r2SCAN predicts that TaMo<sub>2</sub>C in I4/mmm has a ΔE<sub>f</sub> of -0.31 eV/atom.
r2SCAN predicts that Ca<sub>2</sub>FeSbO<sub>6</sub> in P2<sub>1</sub>/c has a ΔE<sub>f</sub> of -2.39 eV/atom.